DFT results

When Ag2As2Ba (space group P4/mmm, #123) is calculated with r²SCAN, the ΔHf is -0.5 eV/atom.
We ran r²SCAN on Al2Ca5 (space group R-3m, #166) and found that its CIELAB lightness is 78, its redness (a*) is -4, its b* value is 8 and its CIE 1976 a,b chroma is 9.
We ran r2SCAN+U on Cd2Fe2O7 (space group Fd-3m, #227) and found that its energy above the hull (EAH) is 126 meV atom⁻¹ and its volumetric mass density is 6.25 g/cc.
When AuCu3-type Sn3Th (space group Pm-3m, #221) is calculated with r²SCAN, the ε′(633 nm) is -8.0 and the ε″(633 nm) is 28.
When rhenium tetraboride (ReB4) (space group P63/mmc, #194) is calculated with r2SCAN+rVV10, corrected for spin-orbit coupling, the ΔHf is -0.2 eV/atom.
We ran r²SCAN on Al6Fe (space group Cmcm, #63) (at 600 K) (remark: metallic, and in good metals electrons carry most of the heat; by r2SCAN, their part is 18 W/(m K) at 300 K; the lattice part leaves out scattering by electrons, so may be too high) and found that its lattice thermal conductivity κL in the a direction is 2.6 W m⁻¹ K⁻¹, its lattice thermal conductivity along [010] is 2.3 W m⁻¹ K⁻¹ and its phonon thermal conductivity parallel to c is 2.0 W m⁻¹ K⁻¹.
When B3Ru5Ti2 (space group Pnma, #62) is calculated with r²SCAN, the average volume per atom is 12 Å3/atom.
When Br6Cs2LiTm (space group Fm-3m, #225) is calculated with r2SCAN+rVV10 (remark: 4f levels left out), the energy above the hull (EAH) is 0.0 meV atom⁻¹ and the volumetric mass density is 4.73 g/cc.
When Ti on V's site in alpha-V2O5 (space group Pmmn) (in the growth that favours it most) is calculated with r2SCAN+rVV10 with HSE06 band edges, the formation energy E_f of the defect with charge +2 for a Fermi level at the top of the valence band is -0.89 eV, the formation energy E_f of the defect with charge 0 for a Fermi level at the top of the valence band is 2.11 eV and the formation energy E_f of the defect with charge -1 for a Fermi level at the top of the valence band is 3.43 eV.
We ran HISS+SOC on an ordered Ga0.8Al0.2P0.6As0.4(11-20) slab (space group R3m, #160) (3.9 Å film) and found that its surface electron affinity is 3.5 eV.
When BiGaHRb (space group P3m1, #156) is calculated with HSE06, the calculated lowest direct band-gap energy E_dir is 0.325 eV and the hole eff. mass (directional harmonic avg.) is 0.048 m₀.
When Au5La4Y (space group P4/mmm, #123) is calculated with r²SCAN, the unscreened Drude plasma energy is 4.88 eV, the minimum unscreened plasma energy over polarizations is 3.86 eV, the lowest bulk plasmon energy is 11.83 eV, the localised surface plasmon Q factor (−ε1/ε2) for 633 nm light is 0.28, the solar absorptance αs (opaque) is 37 % and the daylight transmittance of a 10 nm film is 34 %.
When SrMn2P4 (space group I4/mmm) is calculated with r²SCAN, the calculated E_gap is 0.0 eV.
When AlNa3S3 (space group P21/c, #14) is calculated with r²SCAN, the C11 is 48.9 GPa, the C12 is 15.2 GPa, the C13 is 22.5 GPa, the C22 is 48.0 GPa, the C23 is 22.7 GPa and the C33 is 47.9 GPa.
We ran r2SCAN+rVV10 on Y2BiSb (space group I41/amd) and found that its intraband plasma frequency is 2.08 eV, its rms band velocity at the Fermi level is 6.68 ×10⁵ m/s, its ρλ is 78.3 ×10⁻¹⁶ Ω m², its minimum unscreened plasma frequency is 2.03 eV, its maximum plasma energy ħω_p is 2.18 eV and its ρ0λ along the best axis is 71.9 ×10⁻¹⁶ Ω m².
When YbAuSb (space group P63mc) is calculated with r²SCAN, the C11 is 119 GPa, the C12 is 84.2 GPa, the C13 is 45.5 GPa, the C33 is 71.4 GPa and the C44 is 37.8 GPa.